crystal  space group  observed  method  result
Zr3Zn3O  Fd-3m  -  DFT-r2SCAN  shear modulus 79.3 GPa; Young's modulus 199 GPa; Poisson ratio 0.25; density 7.32 g/cm³; hydrostatic bulk modulus 134 GPa; universal anisotropy index 0.00
Al3IrLa3Si2  P-62m  -  DFT-r2SCAN  shear modulus 46.5 GPa; Young's modulus 117 GPa; Poisson ratio 0.26; density 6.21 g/cm³; hydrostatic bulk modulus 80.6 GPa; universal anisotropy index 1.4
La2AsSe  I41/amd  -  r2SCAN+rVV10  shear modulus 42.5 GPa; Young's modulus 107 GPa; Poisson ratio 0.26; density 6.23 g/cm³; hydrostatic bulk modulus 74.1 GPa; universal anisotropy index 1.5
PaYC3  P4/mmm  -  DFT-r2SCAN  shear modulus 79 GPa; Young's modulus 201 GPa
Bi2MnZr6  P-62m  -  r2SCAN+rVV10  shear modulus 54 GPa; Young's modulus 138 GPa
CuNiY  P-6m2  -  DFT-r2SCAN  shear modulus 21.2 GPa; Young's modulus 59.4 GPa; Poisson ratio 0.40; density 6.65 g/cm³; hydrostatic bulk modulus 95.0 GPa; universal anisotropy index 1.1
BiSb7Te12  C2/m  -  r2SCAN+D4  shear modulus 18 GPa; Young's modulus 45 GPa
Nb3Ti3Si4  Amm2  -  DFT-r2SCAN  shear modulus 127 GPa; Young's modulus 308 GPa; Poisson ratio 0.22; density 5.75 g/cm³; hydrostatic bulk modulus 182 GPa; universal anisotropy index 0.12
Ti3Bi6TeO18  P1  -  DFT-r2SCAN  shear modulus 54.3 GPa; Young's modulus 133 GPa; Poisson ratio 0.22; density 8.20 g/cm³; hydrostatic bulk modulus 77.2 GPa; universal anisotropy index 0.66
RhSm3  Pnma  -  DFT-r2SCAN  shear modulus 11.9 GPa; Young's modulus 33.0 GPa; Poisson ratio 0.39; density 8.07 g/cm³; hydrostatic bulk modulus 49.7 GPa; universal anisotropy index 11
CuSi2P3  P31  -  r2SCAN+rVV10  shear modulus 65 GPa; Young's modulus 162 GPa
MgSiSe3  P21/c  -  r2SCAN+rVV10  shear modulus 14.3 GPa; Young's modulus 36.0 GPa; Poisson ratio 0.26; density 3.76 g/cm³; hydrostatic bulk modulus 22.9 GPa; universal anisotropy index 0.77
La3Ca2Ge3  P63/mcm  -  DFT-r2SCAN  shear modulus 32.5 GPa; Young's modulus 80.3 GPa; Poisson ratio 0.24; density 5.05 g/cm³; hydrostatic bulk modulus 49.9 GPa; universal anisotropy index 0.13
Pt2Mg4LaSr  Amm2  -  DFT-r2SCAN  shear modulus 26.5 GPa; Young's modulus 68.3 GPa; Poisson ratio 0.29; density 6.19 g/cm³; hydrostatic bulk modulus 53.3 GPa; universal anisotropy index 0.54
PdLi2Ge  F-43m  -  DFT-r2SCAN  shear modulus 38 GPa; Young's modulus 100 GPa
IrY14Li2O14I7Br12  P-1  -  DFT-r2SCAN  shear modulus 21 GPa; Young's modulus 50 GPa
AuPtRhZr  Pmmm  -  DFT-r2SCAN  shear modulus 98.4 GPa; Young's modulus 256 GPa; Poisson ratio 0.30; density 14.9 g/cm³; hydrostatic bulk modulus 215 GPa; universal anisotropy index 0.23
Pt5Sc4Sr  R-3m  -  r2SCAN+rVV10  shear modulus 43 GPa; Young's modulus 111 GPa
Ba2CrRuO6  R-3m  -  DFT-r2SCAN  shear modulus 57 GPa; Young's modulus 147 GPa
Bi3Ba7O2  I4/mmm  -  DFT-r2SCAN  shear modulus 17 GPa; Young's modulus 44 GPa
MoTa  Cmmm  -  DFT-r2SCAN  shear modulus 94 GPa; Young's modulus 249 GPa
Ga2Co4Y2Ca  C2/m  -  DFT-r2SCAN  shear modulus 36.6 GPa; Young's modulus 96.0 GPa; Poisson ratio 0.31; density 5.91 g/cm³; hydrostatic bulk modulus 83.6 GPa; universal anisotropy index 1.7
Y3Pd2Au3  P-62m  -  r2SCAN+rVV10  shear modulus 35 GPa; Young's modulus 94 GPa
cotunnite (PbCl2)  Pnma  shear modulus = 10.24 GPa (orthorhombic, single crystal, 298 K, isotropic Hill average from single-crystal elastic constants, Brillouin scattering), Poisson's ratio = 0.342 (orthorhombic, single crystal, 298 K, isotropic Hill average from single-crystal elastic constants, Brillouin scattering), density = 5.85 g/cm³ (293 K), bulk modulus = 34 GPa  r2SCAN+rVV10  shear modulus 12.7 GPa; Young's modulus 33.9 GPa; Poisson ratio 0.33; density 5.97 g/cm³; hydrostatic bulk modulus 33.1 GPa; universal anisotropy index 1.2
Fe2TiV3P6O24  P1  -  r2SCAN+U  shear modulus 44.5 GPa; Young's modulus 121 GPa; Poisson ratio 0.36; density 3.36 g/cm³; hydrostatic bulk modulus 142 GPa; universal anisotropy index 1.8
PtC6N4H12Cl2  P-1  -  r2SCAN+rVV10  shear modulus 6.4 GPa; Young's modulus 16.4 GPa; Poisson ratio 0.29; density 2.54 g/cm³; hydrostatic bulk modulus 11.4 GPa; universal anisotropy index 5.5
Ni3MnNb2  P63/mmc  -  DFT-r2SCAN  shear modulus 104 GPa; Young's modulus 265 GPa; Poisson ratio 0.27; density 8.72 g/cm³; hydrostatic bulk modulus 196 GPa; universal anisotropy index 0.06
SnVO4  Cmmm  -  r2SCAN+U  shear modulus 117 GPa; Young's modulus 301 GPa
NbBaS3  Pm-3m  -  DFT-r2SCAN  shear modulus 46 GPa; Young's modulus 118 GPa
Na4BaGe2Si10B2O30  P-1  -  DFT-r2SCAN  shear modulus 58 GPa; Young's modulus 144 GPa
VTi2Zr  P4/mmm  -  DFT-r2SCAN  shear modulus 48.7 GPa; Young's modulus 127 GPa; Poisson ratio 0.30; density 5.41 g/cm³; hydrostatic bulk modulus 106 GPa; universal anisotropy index 0.21
Cr2YbSi2  I4/mmm  -  DFT-r2SCAN  shear modulus 63.5 GPa; Young's modulus 153 GPa; Poisson ratio 0.21; density 6.54 g/cm³; hydrostatic bulk modulus 86.3 GPa; universal anisotropy index 0.47